Calculated properties

* Br4CdCsLi in P2_1/m: r2SCAN+rVV10 mean net atomic charge of Cs from Bader analysis 0.86 e, mean net atomic charge of Li from Bader analysis 0.89 e, mean net atomic charge of Cd from Bader analysis 1.03 e, mean net atomic charge of Br from Bader analysis -0.69 e
* Si–Li–O glass (32.5 at.% Si, 1.7 at.% Li and 65.8 at.% O): r2SCAN with HSE06's shift (remark: a learned potential made the glass) calculated optical band gap Eg from the Tauc plot 7.723 eV, RI at 633 nm 1.474